{"compound": "Bi2BrNdO4", "space_group": "P4/mmm", "system": "Se incorporated on the Br sublattice (SeBr)", "method": "r2SCAN with HSE06 band edges", "ZPL (e⁻ capture at q = 0) [eV]": 1.03, "reorganisation energy λ for electron capture by a centre of charge 0 [eV]": 0.41, "average phonon energy for electron capture in charge state 0 [meV]": 36, "lower limit of the Huang-Rhys parameter for electron capture at q = 0": 11.6, "classical electron capture barrier ΔEb (initial charge 0) [eV]": 0.23, "vertical emission energy for radiative electron capture by the 0 state [eV]": 0.62}
{"compound": "Bi2O6Te", "space_group": "P21/c", "system": "interstitial O (O_i)", "method": "HSE06", "(2+/1+) thermodynamic transition level above the valence band edge [eV]": 0.50, "(2+/1+) thermodynamic transition level below the conduction band edge [eV]": 4.41, "(1+/0) thermodynamic transition level above the valence band edge [eV]": 1.62, "(1+/0) thermodynamic transition level below the conduction band edge [eV]": 3.29, "(0/2-) thermodynamic transition level above the valence band edge [eV]": 2.59, "(0/2-) thermodynamic transition level below the conduction band edge [eV]": 2.33}
{"compound": "AsLaSrTe", "space_group": "R3m", "method": "r2SCAN+rVV10 shifted to the HSE06 gap", "long-wavelength index of refraction": 2.84, "electronic contribution to the dielectric constant": 8.09, "n at 589 nm": 3.56, "static electronic birefringence": 0.092, "optical birefringence at 589 nm": 0.018, "direct-transition absorption onset at α = 1 × 10⁴ cm⁻¹ [eV]": 1.82}
{"compound": "Au2MnSc", "space_group": "P4/mmm", "system": "on the lattice of ScMnPt2", "method": "PBEsol+DMFT", "largest long-lived d-shell local moment in the paramagnetic state [μ_B]": 3.067, "largest equal-time local magnetic moment of any d shell [μ_B]": 3.304}
{"compound": "amorphous silicon aluminum yttrium oxynitride (Al/(Si+Al+Y) = 0.26, Y/(Si+Al+Y) = 0.2, N/(N+O) = 0.54)", "method": "r2SCAN", "remark": "a learned potential made the glass", "static relative permittivity": 11.1}
{"compound": "Tb2NiMnO6", "space_group": "P21/c", "method": "Boltzmann equation in r2SCAN+U", "coherence fraction κC/κL at room temperature (r2SCAN+U, BTE) [%]": 5.00, "mean relative phonon linewidth at room temperature (BTE, r2SCAN+U) [%]": 1.70}
{"compound": "ordered Hg0.5Zn0.5Se", "space_group": "I-42d", "method": "r2SCAN+rVV10", "rigidity modulus [GPa]": 20, "tensile modulus [GPa]": 54}
{"compound": "Al3RhY10", "space_group": "P63/mmc", "method": "r2SCAN", "magnetic moment [Bohr magnetons per atom]": 0.00}